Computed values

| crystal | space group | experiment | method | remark | result |
|---|---|---|---|---|---|
| Nb2V5O10 | P-1 | - | r2SCAN meta-GGA | - | density 5.25 g/cm³; ΔE vs. competing phases 92 meV/atom; cohesive energy of the solid 6.32 eV atom⁻¹ |
| amorphous Sn19.4In6.5W6.5O67.7 | - | - | r²SCAN+rVV10 | a learned potential made the glass | density 6.76 g/cm³ |
| amorphous Si-doped La2O3 (19 cation % Si) | - | - | r²SCAN+rVV10 | a learned potential made the glass | density 5.778 g/cm³; elastic modulus 77.638 GPa; mean cation coordination number 6.241; average bond distance 2.382 Å; formation energy per atom -3.604 eV atom⁻¹ |
| amorphous Al68Mg32 oxide | - | - | r²SCAN+rVV10 | a learned potential made the glass | density 3.06 g/cm³ |
| ThCo2Sn2 | P4/nmm | - | r2SCAN meta-GGA | - | density 9.78 g/cm³; ΔE vs. competing phases 93 meV/atom; cohesive energy of the solid 4.61 eV atom⁻¹; density of states at the Fermi level 0.58 per eV per atom |
| amorphous cobalt-zirconium-iron-boron (41 at.% Co, 20 at.% Zr, 15 at.% Fe and 24 at.% B) | - | - | r2SCAN meta-GGA | a learned potential made the glass | density 7.48 g/cm³ |
| ZnPtF6 | R-3 | density 6.31 g/cm³ (LiSbF6 type, powder), a = 4.98, c = 13.83 Å (LiSbF6 type, powder) | DFT (PBEsol) | - | density 6.304 g/cm³; average nearest-neighbor distance ⟨d_NN⟩ 1.952 Å; unit cell dimension a 4.989 Å; c lattice constant 13.72 Å; average Zn-site bond length (6 nearest neighbors) 2.021 Å |
| Gd3BiO6 | C2/m | - | r2SCAN meta-GGA | - | density 8.70 g/cm³; ΔE vs. competing phases 60 meV/atom; cohesive energy of the solid 6.21 eV atom⁻¹ |
| NaMgZnAlS4 | P-42c | - | r2SCAN meta-GGA | - | density 2.54 g/cm³; cohesive energy of the solid 3.79 eV atom⁻¹ |
| Zn2AsI | I-42d | - | r²SCAN+rVV10 | - | density 5.16 g/cm³; ΔE vs. competing phases 3 meV/atom; cohesive energy of the solid 2.35 eV atom⁻¹ |
| BaSrInSbO6 | F-43m | - | r2SCAN meta-GGA | - | density 6.66 g/cm³; ΔE vs. competing phases 25 meV/atom; cohesive energy of the solid 4.95 eV atom⁻¹ |
| TiTe3 | P2_1/m | - | rev-vdW-DF2 | - | density 6.64 g/cm³; ΔE vs. competing phases 26 meV/atom; density of states at the Fermi level 0.39 per eV per atom |